Computed values

At the r²SCAN level, RuCo4NiCu2 [Immm] shows a magnetic moment of 1.20 μ_B/atom.